Calculated properties

[r2SCAN+rVV10] Cs3Sc2ZrTe6 (space group C2/m): volume of the conventional unit cell = 839.0 Å³, number of atoms in the cell = 24
[GFN1-xTB (tight binding)] 2H-indium arsenide: volume of the conventional unit cell = 112.4 Å³, number of formula units Z = 2
[rev-vdW-DF2] LiO₂Br (space group P4₂/ncm, #138): volume of the conventional unit cell (16 atoms) = 225.1 Å³, volume per atom = 14.07 Å³
[PET-MAD-S 1.6 (machine-learned potential)] TiRh2Li (space group P4/mmm): volume of the conventional unit cell = 53.80 Å³, number of formula units Z = 1, volume per atom = 13.45 Å³
[PBE] TiSnSe4 (space group Imma): volume of the conventional unit cell = 622.0 Å³, number of formula units Z = 4
[r2SCAN] MoFeP (space group Pnma, #62): volume of the conventional unit cell (12 atoms) = 143.3 Å³
[rev-vdW-DF2] WSn₃S₆Se₂ (space group Pm, #6): volume of the conventional unit cell = 277.9 Å³, number of formula units Z = 1, volume per atom = 23.16 Å³
[PBEsol] FeVP2O8F2 (space group P-1): volume of the conventional unit cell (14 atoms) = 164.6 Å³, volume per atom = 11.75 Å³
[PBEsol] NaNb₂CS₂ (space group P6₃/mmc, #194): volume of the conventional unit cell = 184.0 Å³, number of atoms in the cell = 12, volume per atom = 15.33 Å³
[HSEsol] MoRhCu (space group Imm2, #44): volume of the conventional unit cell (Z = 2) = 78.95 Å³, volume per atom = 13.16 Å³
[PET-OMAD-S (machine-learned potential)] rock-salt lead selenide (space group Fm3̄m, #225): volume of the conventional unit cell = 227.5 Å³, number of formula units Z = 4, volume per atom = 28.44 Å³
[r2SCAN] Ba₂BeWO₆ (space group Fm3̄m, #225): volume of the conventional unit cell (40 atoms) = 492.4 Å³, volume per atom = 12.31 Å³